rhombohedral AlTa3P6O24 [#146] by r2SCAN → heat capacity Cv at 50 K 85 J/(mol K), heat capacity Cv at 100 K 211 J/(mol K), heat capacity Cv at 200 K 411 J/(mol K), heat capacity Cv at 298 K 537 J/(mol K), heat capacity Cv at 600 K 721 J/(mol K), heat capacity Cv at 1000 K 796 J/(mol K)
ZnInGeAs3 [Cm] by r2SCAN+rVV10 → heat capacity Cv at 50 K 47.4 J/(mol K), heat capacity Cv at 100 K 94.2 J/(mol K), heat capacity Cv at 200 K 130.8 J/(mol K), heat capacity Cv at 298 K 140.4 J/(mol K), heat capacity Cv at 600 K 147.0 J/(mol K), heat capacity Cv at 1000 K 148.8 J/(mol K)
rhombohedral Al2Zn3Se6 [#146] by r2SCAN → heat capacity Cv at 50 K 86 J/(mol K), heat capacity Cv at 100 K 167 J/(mol K), heat capacity Cv at 200 K 233 J/(mol K), heat capacity Cv at 298 K 254 J/(mol K), heat capacity Cv at 600 K 270 J/(mol K), heat capacity Cv at 1000 K 273 J/(mol K)
hexagonal La3Ba2Si3O12F [#176] by r2SCAN → heat capacity Cv at 50 K 84 J/(mol K), heat capacity Cv at 100 K 195 J/(mol K), heat capacity Cv at 200 K 321 J/(mol K), heat capacity Cv at 298 K 391 J/(mol K), heat capacity Cv at 600 K 477 J/(mol K), heat capacity Cv at 1000 K 504 J/(mol K)
monoclinic NH4NaPO3F·H2O [#7] by r2SCAN+rVV10 → heat capacity Cv at 50 K 35 J/(mol K), heat capacity Cv at 100 K 83 J/(mol K), heat capacity Cv at 200 K 143 J/(mol K), heat capacity Cv at 298 K 181 J/(mol K), heat capacity Cv at 600 K 241 J/(mol K), heat capacity Cv at 1000 K 281 J/(mol K)
rhombohedral ordered Mg0.5Hg0.5Te [#160] by r2SCAN+rVV10 → heat capacity Cv at 50 K 24.8 J/(mol K), heat capacity Cv at 100 K 37.6 J/(mol K), heat capacity Cv at 200 K 45.8 J/(mol K), heat capacity Cv at 298 K 48.0 J/(mol K), heat capacity Cv at 600 K 49.4 J/(mol K), heat capacity Cv at 1000 K 49.8 J/(mol K)
Tb2Co(SO4)2(TeO3)2 [P-1] by r2SCAN+U → heat capacity Cv at 50 K 76 J/(mol K), heat capacity Cv at 100 K 178 J/(mol K), heat capacity Cv at 200 K 300 J/(mol K), heat capacity Cv at 298 K 370 J/(mol K), heat capacity Cv at 600 K 466 J/(mol K), heat capacity Cv at 1000 K 500 J/(mol K)
monoclinic NiMg5O6 [#12] by r2SCAN+U → heat capacity Cv at 50 K 7 J/(mol K), heat capacity Cv at 100 K 53 J/(mol K), heat capacity Cv at 200 K 164 J/(mol K), heat capacity Cv at 298 K 223 J/(mol K), heat capacity Cv at 600 K 277 J/(mol K), heat capacity Cv at 1000 K 290 J/(mol K)
monoclinic SnCdAsP [#9] by r2SCAN+rVV10 → heat capacity Cv at 50 K 34.8 J/(mol K), heat capacity Cv at 100 K 62.0 J/(mol K), heat capacity Cv at 200 K 85.6 J/(mol K), heat capacity Cv at 298 K 92.8 J/(mol K), heat capacity Cv at 600 K 98.0 J/(mol K), heat capacity Cv at 1000 K 99.2 J/(mol K)
rhombohedral ordered Hf0.25Zr0.75S2 [#166] by r2SCAN+rVV10 → heat capacity Cv at 50 K 15.3 J/(mol K), heat capacity Cv at 100 K 36.6 J/(mol K), heat capacity Cv at 200 K 60.0 J/(mol K), heat capacity Cv at 298 K 67.5 J/(mol K), heat capacity Cv at 600 K 72.9 J/(mol K), heat capacity Cv at 1000 K 74.1 J/(mol K)
defect chalcopyrite Al2CdS4 [#82] by r2SCAN → heat capacity Cv at 50 K 37.1 J/(mol K), heat capacity Cv at 100 K 77.7 J/(mol K), heat capacity Cv at 200 K 128.8 J/(mol K), heat capacity Cv at 298 K 149.8 J/(mol K), heat capacity Cv at 600 K 168.0 J/(mol K), heat capacity Cv at 1000 K 172.2 J/(mol K)
Rb2CrF6 [Fm-3m] by r2SCAN+U → heat capacity Cv at 50 K 70.2 J/(mol K), heat capacity Cv at 100 K 117.0 J/(mol K), heat capacity Cv at 200 K 168.3 J/(mol K), heat capacity Cv at 298 K 192.6 J/(mol K), heat capacity Cv at 600 K 215.1 J/(mol K), heat capacity Cv at 1000 K 220.5 J/(mol K)